DFT (r2SCAN) gives monoclinic Cd3SbBrCl2 (space group #6) a unit cell volume (Z = 1) of 238.2 Å³.
DFT (r2SCAN) gives tetragonal MoCo (space group #123) a unit cell volume of 79.39 Å³ and a number of formula units Z of 3.
r2SCAN+rVV10 gives monoclinic C14H20N2O3 (space group #5) a unit cell volume (Z = 4) of 1250 Å³.
DFT (r2SCAN) predicts that tetragonal Sc4CoNi2 (space group #139) has a unit cell volume of 238.6 Å³ and a number of formula units Z of 2.
DFT (r2SCAN) gives brownmillerite Sr2ScGaO5 a unit cell volume (Z = 4) of 510.1 Å³.
hybrid DFT (HSE06) gives orthorhombic Ti2TaGe6 (space group #21) a unit cell volume (Z = 2) of 282.4 Å³.
SCAN+rVV10 gives ZrCu2Ga (space group Fm-3m) a unit cell volume of 232.0 Å³ and a number of atoms in the cell of 16.
DFT (r2SCAN) predicts that monoclinic Y2B5 (space group #14) has a unit cell volume (28 atoms) of 349.7 Å³.
GAM predicts that tetragonal Sr2Cu2MgO2Se2 (space group #139) has a unit cell volume of 325.9 Å³, a number of formula units Z of 2 and a volume per atom of 18.11 Å³.
DFT (PBE) predicts that cubic perovskite BaNbO3 (space group #221) has a unit cell volume (5 atoms) of 70.00 Å³ and a volume per atom of 14.00 Å³.
DFT (r2SCAN) gives tetragonal KMgAs (space group #129) a unit cell volume of 160.3 Å³, a number of formula units Z of 2 and a volume per atom of 26.72 Å³.
r2SCAN+D3(BJ) gives orthorhombic ordered Ba0.5Ca0.5 (space group #65) a unit cell volume (4 atoms) of 206.0 Å³.
r2SCAN-L gives tetragonal Sc4RuAg3 (space group #123) a unit cell volume (8 atoms) of 153.2 Å³.
DFT (PBEsol) predicts that cubic ScCuNiSn (space group #216) has a unit cell volume (Z = 4) of 243.3 Å³.
DFT (r2SCAN) gives monoclinic SrCaAuP (space group #8) a unit cell volume of 472.2 Å³ and a number of formula units Z of 4.
DFT (r2SCAN) predicts that orthorhombic Li5NbO4 (space group #59) has a unit cell volume of 212.4 Å³ and a number of atoms in the cell of 20.